First-principles data

## MoTc6C in P21
DFT (r2SCAN) results
unit cell volume (Z = 2): 214.6 Å³

## HRbS in Cmcm, orthorhombic
DFT (r2SCAN) results
cell volume (Z = 4): 311.5 Å³

## Se3TaTeW in P3m1, trigonal
rVV10 results
cell volume V: 140.6 Å³
number of atoms in the cell: 6

## Er2NiSb2 in P-4m2
DFT (r2SCAN) results
conventional cell volume (20 atoms): 480.2 Å³

## F6Mn2Sr in C2/m, monoclinic
DFT (PBEsol) results
remark: not the ground state
cell volume (18 atoms): 280.1 Å³
volume per atom: 15.56 Å³

## CsCaHCl2 in P4/mmm
revTPSS results
volume of the unit cell (5 atoms): 138.9 Å³

## Cr5Mn in Cmmm, orthorhombic
MEAM (force field) results
unit cell volume: 144.9 Å³
number of atoms in the cell: 12

## Co4CuSc5 in P4/mmm, tetragonal
r2SCAN+rVV10 results
volume of the conventional unit cell (Z = 1): 151.5 Å³

## F6GaLu in R-3, rhombohedral
r2SCAN+D3(BJ)-ATM results
cell volume V (hexagonal axes): 333.4 Å³
number of atoms in the cell: 24

## TbRu2B2 in I4/mmm
hybrid DFT (HSE06) results
volume of the unit cell (Z = 2): 147.9 Å³
volume per atom: 14.79 Å³

## CoLa8Zn2 in C2/m, monoclinic
DFT (r2SCAN) results
unit-cell volume (Z = 2): 664.6 Å³
volume per atom: 30.21 Å³

## NbRu4Ti2W in P4/mmm, tetragonal
DFT (PBEsol) results
volume of the unit cell: 117.0 Å³
number of formula units Z: 1

## ordered Cs0.25Rb0.75Na0.5Li0.5Te in Fmm2, orthorhombic
PET-OMat-S (machine-learned potential) results
cell volume: 1763 Å³
number of atoms in the cell: 48

## Zn4Cd6SeSTe8 in P1
PET-MAD-S 1.6 (machine-learned potential) results
unit cell volume: 613.9 Å³
number of formula units Z: 1
volume per atom: 30.69 Å³

## Au2CdPd in F222, orthorhombic
PET-MAD-S 1.6 (machine-learned potential) results
cell volume (Z = 4): 277.6 Å³
volume per atom: 17.35 Å³

## h-ScN in P63/mmc
PET-MAD-S 1.6+D3(BJ) (machine-learned potential) results
conventional cell volume (4 atoms): 52.64 Å³